{"formula": "Pb4MgSnTe6", "sg": "P-3m1", "xc": "MACE-MPA-0 (machine-learned potential)", "cell volume (Z = 1) [Å³]": 402.0, "volume per atom [Å³]": 33.50}
{"formula": "NbZn", "sg": "P4/mmm", "xc": "optB88-vdW", "cell volume [Å³]": 32.20, "number of formula units Z": 1}
{"formula": "LaRhSn", "sg": "P-62m", "xc": "MACE-MPA-0 (machine-learned potential)", "cell volume [Å³]": 209.9, "number of formula units Z": 3}
{"formula": "In5AlAs6", "sg": "P31m", "xc": "PET-OMat-S (machine-learned potential)", "cell volume [Å³]": 342.1, "number of formula units Z": 1}
{"formula": "rock-salt LaTe", "sg": "Fm-3m", "xc": "DFT-r2SCAN", "cell volume (8 atoms) [Å³]": 273.8}
{"formula": "Pd8PI", "sg": "P-4", "xc": "DFT-PBE", "cell volume [Å³]": 165.6, "number of formula units Z": 1, "volume per atom [Å³]": 16.56}
{"formula": "Ni8Ag2Cu2SnSb3", "sg": "I4/mmm", "xc": "PET-OMat-S (machine-learned potential)", "cell volume [Å³]": 451.7, "number of atoms in the cell": 32}
{"formula": "ScZrP2", "sg": "C2/m", "xc": "MACE-MPA-0 (machine-learned potential)", "cell volume [Å³]": 146.6, "number of atoms in the cell": 8}
{"formula": "SrPdAl3", "sg": "I4mm", "xc": "vdW-DF3-opt1", "cell volume (10 atoms) [Å³]": 207.7}
{"formula": "RuNi2Pt2Pd", "sg": "P4/mmm", "xc": "DFT-r2SCAN", "remark": "doubtful", "cell volume (Z = 1) [Å³]": 80.76, "volume per atom [Å³]": 13.46}
{"formula": "La2PtO4", "sg": "I4/mmm", "xc": "MACE-MPA-0 (machine-learned potential)", "cell volume (Z = 2) [Å³]": 216.9}
{"formula": "InGa2AlP4", "sg": "R3m", "xc": "DFT-r2SCAN", "cell volume (hexagonal axes) [Å³]": 519.6, "number of formula units Z": 3}
{"formula": "GeSi5", "sg": "P2_1/m", "xc": "SevenNet-0 (machine-learned potential)", "cell volume [Å³]": 250.5, "number of atoms in the cell": 12, "volume per atom [Å³]": 20.88}
{"formula": "SnPb7S2Se4Te2", "sg": "I4/mmm", "xc": "PET-MAD-S 1.6 (machine-learned potential)", "cell volume (32 atoms) [Å³]": 965.8, "volume per atom [Å³]": 30.18}
{"formula": "beryllium telluride", "sg": "P-3m1", "xc": "r²SCAN+D3(BJ)", "cell volume (4 atoms) [Å³]": 93.75}
{"formula": "SnMgGe2N4", "sg": "Cm", "xc": "MACE-MPA-0+D3(BJ) (machine-learned potential)", "cell volume [Å³]": 212.4, "number of formula units Z": 2}
{"formula": "K2ScInO4", "sg": "P2/m", "xc": "DFT (LDA)", "cell volume [Å³]": 107.7, "number of atoms in the cell": 8, "volume per atom [Å³]": 13.47}
{"formula": "Se2Br", "sg": "C2/m", "xc": "r²SCAN+D3(BJ)", "cell volume (12 atoms) [Å³]": 335.7, "volume per atom [Å³]": 27.98}
{"formula": "Sr4VO5", "sg": "R-3m", "xc": "r²SCAN+U+rVV10", "cell volume (hexagonal axes) [Å³]": 915.6, "number of formula units Z": 6, "volume per atom [Å³]": 15.26}
{"formula": "Zr2MnRh", "sg": "Immm", "xc": "DFT-r2SCAN", "cell volume [Å³]": 539.1, "number of formula units Z": 8, "volume per atom [Å³]": 16.85}
{"formula": "Ir3NiSi2", "sg": "Fmmm", "xc": "DFT-PBEsol", "cell volume [Å³]": 678.7, "number of atoms in the cell": 48}
{"formula": "ZnGa2SnN4", "sg": "I-4", "xc": "DFT-HSE06", "cell volume [Å³]": 197.7, "number of formula units Z": 2}
{"formula": "WPt5Zn4", "sg": "P4/mmm", "xc": "PET-OMAD-S (machine-learned potential)", "cell volume [Å³]": 142.0, "number of atoms in the cell": 10, "volume per atom [Å³]": 14.20}
{"formula": "GeSb2Se2Te2", "sg": "I-4m2", "xc": "DFT-r2SCAN", "cell volume [Å³]": 413.0, "number of formula units Z": 2}